Calculated properties

Formula, Space group, System, Theory, Remark, Result
BaSrGa2, "P4/mmm, #123", -, r²SCAN, -, plasma frequency 4.62 eV; rms Fermi velocity 7.02 ×10⁵ m/s; resistivity times mean free path 16.8 ×10⁻¹⁶ Ω m²; lowest plasma frequency 3.25 eV; highest plasma frequency 5.18 eV; resistivity times mean free path along best axis 13.1 ×10⁻¹⁶ Ω m²
amorphous SiO2, -, "C at an interstitial site, averaged over sites", HSE06, this method failed its lab check; a learned potential made the glass; HSE06 spreads holes too much in silica, effective correlation energy U (charge +1) -0.24 eV; effective correlation energy U (charge 0) 3.41 eV; effective correlation energy U (charge -1) 1.10 eV
amorphous Si22.4Zn6.8Ti6.4O64.4, -, -, r²SCAN+rVV10, a learned potential made the glass, harmonic heat capacity (100 K) 0.262 J/(g K); harmonic heat capacity (150 K) 0.395 J/(g K); harmonic heat capacity (200 K) 0.503 J/(g K); harmonic heat capacity (250 K) 0.592 J/(g K); harmonic heat capacity (300 K) 0.664 J/(g K); harmonic heat capacity (400 K) 0.772 J/(g K)
AgCu2AsS4, "I-42m, #121", "Ag on the Cu site, under the most favorable growth conditions for the defect", r²SCAN with HSE06 band edges, -, formation energy with Fermi level at valence band top (charge 0) 0.04 eV
Ba3Mg4Ag4, "Immm, #71", -, r²SCAN, -, mean Bader basin volume (Ba) 29.9 Å³; mean Bader basin volume (Mg) 12.7 Å³; mean Bader basin volume (Ag) 43.8 Å³
CaInVCl6, "P312, #149", -, HSE06, -, sizes of the largest moments within atomic spheres (V) 1.76 μB
HgCdNiF6, "P-31c, #163", -, r²SCAN+U, -, energy above hull 54 meV/atom; density 6.50 g/cm³; formation energy with spin-orbit coupling -2.086 eV/atom
Bi3Al5O12, Ia-3d, O vacancy, r²SCAN with HSE06 band edges, further charges may be stable, emission width at 300 K (hole capture at charge 0) 0.62 eV